DFT results

Calculations on BaCaPd8B2 (space group P6/mmm) with r2SCAN yield an imaginary dielectric function ε2 (interband only) at 0.5 eV of 64, an imaginary dielectric function ε2 (interband only) at 0.75 eV of 48, an imaginary dielectric function ε2 (interband only) at 1 eV of 31, an imaginary dielectric function ε2 (interband only) at 1.25 eV of 22, an imaginary dielectric function ε2 (interband only) at 1.5 eV of 22 and an imaginary dielectric function ε2 (interband only) at 2 eV of 17.

With PBEsol, we obtain for BaIn₂O₄ (space group Fd-3m, no. 227) (external pressure of 1.5 GPa) a lowest q = 0 optical phonon frequency ν_opt (minus sign if imaginary) of 94.17 cm^-1, a direction-averaged optical dielectric constant of 4.412, a polarization-averaged long-wavelength refractive index of 2.100 and an optical birefringence (extraordinary minus ordinary) of 0.000.

Calculations on BaAg₂Te₂ (space group I4/mmm, no. 139) with r²SCAN+rVV10 yield a computed energy band gap of 1.13 eV.

With r2SCAN, we obtain for Mg2Zn7 (space group R-3m) a volume per atom of 15.9 Å³/atom.

With BLYP+U, we obtain for HoIr₃Cu₂ (space group P6/mmm, no. 191) (using the HoCo₃Cu₂ cell parameters) a net magnetic moment μ of 0.66 μB/atom.

Calculations on MgTiPd₂Cu₂Al₂ (space group P-4m2, no. 115) with r2SCAN yield an ε1 at 633 nm of 2.7 and an imaginary permittivity ε″ at 633 nm of 17.

Calculations on AgInBi₂ (space group P4/mmm, no. 123) with r²SCAN+rVV10 yield an unscreened Drude plasma frequency ħω_p of 6.95 eV, a smallest eigenvalue of the unscreened plasma frequency tensor of 6.02 eV, a lowest plasmon energy of 11.66 eV, a negative of the ratio of the real to the imaginary part of the permittivity at 633 nm of 0.23, a solar absorptance of an opaque sample of 26 % and a luminous transmittance T_lum for a 10 nm thin film of 13 %.

With r2SCAN, we obtain for Cd₄Zn₂Se₂Te₃S (space group P1, no. 1) (under biaxial strain of -1% in the (100) plane) a computed energy band gap of 1.21 eV.

Calculations on Al on the Mg site (Al_Mg) in corundum-type Mg₄Nb₂O₉ (Wyckoff position 4d (1/3, 2/3, 0.31)) with r²SCAN with HSE06 band edges (remark: further charges may be stable) yield an emission FWHM at 300 K for hole capture in charge state 0 of 0.69 eV.

Calculations on CaFe2O4-type BaDy₂O₄ with r2SCAN yield a valence-band separation Ev1 − Ev2 of 0.00 eV.

With r²SCAN and r²SCAN+rVV10, we obtain for Ba2MgAs2 (space group Cmc21) (remark: signs depend on the cell's orientation) a clamped-ion electro-optic coefficient r33 of -1.13 pm/V, a clamped-ion electro-optic coefficient r23 of 0.50 pm/V, a clamped-ion electro-optic coefficient r42 of 0.47 pm/V, a clamped-ion electro-optic coefficient r13 of 0.72 pm/V and a clamped-ion electro-optic coefficient r51 of 0.70 pm/V.

With r²SCAN+rVV10, we obtain for 1L phosphorene on a Re (0001) electrode (remark: the sheet didn't stay whole) a rigid work of separation of 4.099 J m-2, an out-of-plane spacing between the 2D layer and the electrode of 2.058 Å, a contact work function of 5.112 eV and a vacuum level shift on adding the 2D layer of -0.689 eV.

With r2SCAN, we obtain for Hf2CrIr (space group Fm-3m) a spontaneous magnetization of 0.15 T and a degree of spin polarisation at the Fermi energy of -84 %.

Calculations on Li₂TlAsI₆ (space group R-3, no. 148) (-1% axial strain in the [0001] direction) with PBEsol yield a lowest q = 0 optical phonon frequency ν_opt (minus sign if imaginary) of 34.11 cm^-1, a direction-averaged optical dielectric constant of 6.222 and a polarization-averaged long-wavelength refractive index of 2.494.

With r2SCAN, we obtain for Ba₂CaPd₄In₃ (space group P-4m2, no. 115) an indium 5p occupation number per atom of 2.3 and a band center ε_5p − EF of occupied In states of -2.18 eV.

With r2SCAN, we obtain for Y2Pd4Ga3Ge (space group P-4m2) a hyperbolic spectral bandwidth Δ(ħω) of 0.00 eV and an interband ε2 averaged over 800–2500 nm of 45.